| Formula | Space group | System | Functional | Result |
|---|---|---|---|---|
| Sc | P63/mmc | - | r²SCAN | N(EF) 1.06 per eV per atom |
| AlSiSe3 | P-31m | holes in the valence band | HSE06 with spin–orbit coupling | thermopower S with 1e+18 carriers/cm³ at 900 K 756 μV K⁻¹; thermopower S with 1e+19 carriers/cm³ at 900 K 557 μV K⁻¹; thermopower S with 1e+20 carriers/cm³ at 900 K 359 μV K⁻¹; thermopower S with 1e+21 carriers/cm³ at 900 K 159 μV K⁻¹ |
| Pb3CdSe4 | C2/m | - | GFN1-xTB (tight binding) | lowest optical phonon frequency at Γ (imaginary shown as negative) 52.74 1/cm |
| Ba2Au6Sn3 | P-62m | - | r²SCAN | shortest Au–Sn distance 2.70 angstrom; shortest Ba–Au distance 3.45 angstrom |